Simulation summary

[r2SCAN + SOC] FeCo4Ga in C2/m: spin-only saturation magnetization μ₀M_s = 1.67 T
[r2SCAN] tetragonal TiNb2Al2 in P4/mbm: magnitude of e²qQ/h at the Nb site = 32.8 MHz, highest Nb NQR frequency = 5.27 MHz, Al-site Vzz = 0.60 ×10²¹ V/m², EFG asymmetry (Al) = 0.17, magnitude of e²qQ/h at the Al site = 2.14 MHz, highest Al NQR frequency = 0.638 MHz
[r2SCAN+rVV10] monoclinic Y5GaTe5 in C2/m: ΔHf = -1.50 eV/atom
[r2SCAN] triclinic Sr3Al3N5 in P-1, (100)-oriented surface: γ_surf = 1.03 J/m²
[HSE06] monoclinic K2U2HfSe6 in C2/m: computed E_gap = 0.59 eV
[r2SCAN+rVV10] orthorhombic CsBCl3 in Pnnm: energy above the ground-state hull = 14 meV/atom, crystal binding energy relative to isolated atoms = 3.84 eV/atom, volumetric mass density = 3.12 g/cc
[r2SCAN] tetragonal Y2MnIr4P3 in P-4m2: n(P 3p) per atom summed over filled states = 3.6, P 3p-band center vs. EF (occupied states) = -5.60 eV
[r2SCAN] tetragonal CoFeRhSe4 in P4122: average volume per atom = 19.1 Å3/atom
[Boltzmann equation in PET-MAD, on a structure that the potential relaxed and DFT didn't] trigonal AlGeTe3 in P-31m, temperature: 300: ratio of coherences' conductivity κC to total lattice thermal conductivity at 300 K (Boltzmann equation, machine-learned force field) = 4.46 %, four-phonon scattering fraction for heat-carrying phonons at 300 K (BTE, MLIP) = 5.0 %, Λ50 at 300 K (phonon BTE, MLIP) = 49.5 nm, κ_lat (a axis, 300 K, MLIP-BTE) = 5.34 W/m-K, κ_lat along the b axis at 300 K from the phonon Boltzmann equation with a machine-learned potential = 5.34 W/m-K, phonon thermal conductivity along the c axis at 300 K from the BTE with an ML potential = 0.62 W/m-K
[HSE06] trigonal Li3DySb2 in P-3m1, Sb-site Te (remark: 4f levels left out): transition level ε(+1/0) measured from the VBM = 0.12 eV, transition level ε(+1/0) measured down from the CBM = 0.00 eV
[r2SCAN+rVV10] triclinic C18H18N4NiO6 in P-1: 300 K effective density of valence-band states NV = 2.7e+20 cm⁻³, separation of the two highest valence bands in the VBM spin channel = 0.43 eV, energy distance to the opposite-spin VBM = 0.19 eV
[r2SCAN] tetragonal Ca2IrPd3Sb4 in P-4m2: Im ε_inter at ħω = 0.5 eV = 78, Im ε_inter at ħω = 0.75 eV = 53, Im ε_inter at ħω = 1 eV = 29, Im ε_inter at ħω = 1.25 eV = 21, Im ε_inter at ħω = 1.5 eV = 14, Im ε_inter at ħω = 2 eV = 7.7
[PBEsol+DMFT] trigonal Mn2MoS2Se4 in P3m1: maximum PM-phase persistent d-shell moment = 2.750 μ_B, largest instantaneous d-shell magnetic moment = 3.113 μ_B
[ensemble Monte Carlo (on r2SCAN's valleys corrected by HSE06)] β-LiGaO2: average electron velocity over the first 50 nm at 20 kV/cm = 0.33 10⁷ cm/s, electron drift velocity under an applied field of 20 kV/cm = 0.374 10⁷ cm/s
[optB86b-vdW] B2 TiAl: average volume per atom = 15.9 Å3/atom
[band alignment in G0W0 (on r2SCAN's bands)] monoclinic RbTaNb2O8 in P2/c, (100)-oriented surface: IP (G0W0, most stable surface) = 4.82 eV, surface electron affinity from one-shot GW = -0.86 eV